Formula & Symmetry & Method & Remark & Result \\
\hline
Cu$_3$Au$_{13}$ intermetallic & Amm2 & DFT-r2SCAN & - & conventional cell volume (32 atoms) 528.6 Å³ \\
C13H13N3O2S & P-1 & r²SCAN+rVV10 & - & conventional cell volume 612.5 Å³; number of formula units Z 2 \\
Ti$_8$Co$_3$Cu$_5$ intermetallic & P4mm & DFT-r2SCAN & - & conventional cell volume (16 atoms) 222.6 Å³; volume per atom 13.91 Å³ \\
SnCs$_2$Br$_4$I$_2$ & I4/mmm & DFT-PBEsol & - & conventional cell volume (18 atoms) 681.9 Å³ \\
lithium rhodium oxide (LiRh$_7$O$_{12}$) & R3 & DFT-r2SCAN & - & conventional cell volume (hexagonal axes, 60 atoms) 622.2 Å³; volume per atom 10.37 Å³ \\
titanium platinum selenide (Ti$_2$PtSe$_6$) & C2/m & rVV10 & - & conventional cell volume (Z = 2) 418.3 Å³; volume per atom 23.24 Å³ \\
TiAlCu$_6$ intermetallic & Pmm2 & EAM (force field) & doubtful: it relaxed to a cell whose proportions differ from the given one's by over 8% & conventional cell volume 107.4 Å³; number of atoms in the cell 8 \\
ThPdPb intermetallic & P6$_3$mc & DFT-r2SCAN & - & conventional cell volume (6 atoms) 152.3 Å³; volume per atom 25.38 Å³ \\
rubidium thallium chloride (Rb$_3$TlCl$_4$) & R$\bar{3}$m & r²SCAN+rVV10 & - & conventional cell volume (hexagonal axes, 24 atoms) 824.2 Å³ \\
Pd2AuTe6 & P-31m & OFR2 & - & conventional cell volume (9 atoms) 221.4 Å³; volume per atom 24.60 Å³ \\
BC8 Ge & - & GFN1-xTB (tight binding) & - & conventional cell volume 361.1 Å³; number of atoms in the cell 16 \\
mercury cadmium titanium oxide (Hg$_{12}$Cd$_{11}$TiO$_{24}$) & C2/m & DFT-r2SCAN & - & conventional cell volume (96 atoms) 1555 Å³; volume per atom 16.20 Å³ \\
Ta$_5$Ag intermetallic & Cmmm & DFT-r2SCAN & - & conventional cell volume 1079 Å³; number of formula units Z 10 \\
tantalum rhenium germanide (TaReGe) & P$\bar{6}$2m & DFT-HSE06 & - & conventional cell volume (9 atoms) 137.8 Å³ \\
Sc$_5$Rh$_2$Ga$_4$ intermetallic & Pbam & DFT-r2SCAN & - & conventional cell volume 398.9 Å³; number of atoms in the cell 22 \\
LaPdZn intermetallic & Pnma & DFT-r2SCAN & - & conventional cell volume (12 atoms) 258.2 Å³; volume per atom 21.52 Å³ \\